- Cr1 Rh6 V1 [P-6m2]: r2SCAN elastic constant (C11) 451 GPa, elastic constant (C12) 161 GPa, elastic constant (C13) 149 GPa, elastic constant (C33) 491 GPa, elastic constant (C44) 97.9 GPa
- Ni1 Pt1 S4 [P2/m]: r2SCAN+rVV10 elastic constant (C11) 183 GPa, elastic constant (C12) 56.9 GPa, elastic constant (C13) 14.3 GPa, elastic constant (C22) 174 GPa, elastic constant (C23) 16.8 GPa, elastic constant (C33) 36.0 GPa
- MgAg2Au8 [C2/m]: r2SCAN elastic constant (C44) 42.6 GPa, elastic constant (C55) 23.3 GPa, elastic constant (C66) 41.9 GPa, elastic constant (C15) -5.4 GPa, elastic constant (C25) -1.3 GPa, elastic constant (C35) 7.2 GPa
- C9H9N3O2 [P-1]: r2SCAN+rVV10 elastic constant (C24) -1.4 GPa, elastic constant (C25) -0.1 GPa, elastic constant (C26) 1.4 GPa, elastic constant (C34) 6.9 GPa, elastic constant (C35) 0.5 GPa, elastic constant (C36) 0.3 GPa
- O1 Se1 Sr1 Zn1 [Cmc21]: r2SCAN elastic constant (C44) 24.4 GPa, elastic constant (C55) 20.4 GPa, elastic constant (C66) 38.8 GPa
- S1 Se3 Sr4 [P2/c]: r2SCAN+rVV10 elastic constant (C46) 11.9 GPa
- Bi2 S4 Sn1 [C2/m]: r2SCAN+rVV10 (remark: elastically unstable) elastic constant (C11) 61.2 GPa, elastic constant (C12) 27.3 GPa, elastic constant (C13) 23.3 GPa, elastic constant (C22) 93.5 GPa, elastic constant (C23) 20.3 GPa, elastic constant (C33) 69.1 GPa
- Au2 Ca1 [Imma]: r2SCAN elastic constant (C11) 119 GPa, elastic constant (C12) 44.5 GPa, elastic constant (C13) 109 GPa, elastic constant (C22) 89.7 GPa, elastic constant (C23) 43.8 GPa, elastic constant (C33) 123 GPa
- As2 Co1 Hf1 Y1 [P63mc]: r2SCAN elastic constant (C11) 234 GPa, elastic constant (C12) 101 GPa, elastic constant (C13) 63.9 GPa, elastic constant (C33) 185 GPa, elastic constant (C44) 81.8 GPa
- Si1 Sn2 Sr8 [C2/m]: r2SCAN elastic constant (C44) 21.2 GPa, elastic constant (C55) 9.2 GPa, elastic constant (C66) 21.0 GPa, elastic constant (C15) -4.3 GPa, elastic constant (C25) 0.9 GPa, elastic constant (C35) -2.2 GPa
- F8 Mn3 [Cc]: r2SCAN+U+rVV10 elastic constant (C44) 11.0 GPa, elastic constant (C55) 11.9 GPa, elastic constant (C66) 27.3 GPa, elastic constant (C15) -0.4 GPa, elastic constant (C25) -2.2 GPa, elastic constant (C35) 1.2 GPa
- Y2PtIn8 [P4/mmm]: r2SCAN elastic constant (C11) 119 GPa, elastic constant (C12) 40.2 GPa, elastic constant (C13) 50.0 GPa, elastic constant (C33) 112 GPa, elastic constant (C44) 27.2 GPa, elastic constant (C66) 27.9 GPa